- Cu2O8Pd3 [C2/m]: r2SCAN+U net magnetic moment 0.0 μB/atom